DFT results

According to r2SCAN, harmonic, at constant volume, BaPbSi₂O₆ (space group Cmcm, no. 63) has a harmonic heat capacity at 298 K by r2SCAN of 177 J/(mol K).
According to r2SCAN, harmonic, at constant volume, Ba₃Zr₂O₆ (space group I4/mmm, no. 139) has a harmonic heat capacity at 298 K by r2SCAN of 239 J/(mol K).
According to r2SCAN, harmonic, at constant volume, ScSbO₄ (space group Cmmm, no. 65) has a harmonic heat capacity at 298 K by r2SCAN of 109.2 J/(mol K).
According to r2SCAN, harmonic, at constant volume, ordered Mg₀.₂Zn₀.₈Se (space group P3m1, no. 156) has a harmonic heat capacity at 298 K by r2SCAN of 47.0 J/(mol K).